Compound; Symmetry; Theory; DMFT optical spectral weight below 0.5 eV relative to band theory [%]; Light transmittance τv (10 nm film, DMFT) [%]; DMFT solar absorptance of a flat metal surface [%]; Absorption coefficient at a wavelength of 633 nm from dynamical mean-field theory [per μm]; DMFT-calculated reflectivity R at λ = 633 nm [%]; Band gap in the paramagnetic state (DMFT optics) [eV]
InTi₃N₂ (indium titanium nitride); P6₃/mmc; r²SCAN+DMFT at 600 K with no U on the anions; 101; 26.1; 40; 72.5; 60; 0.0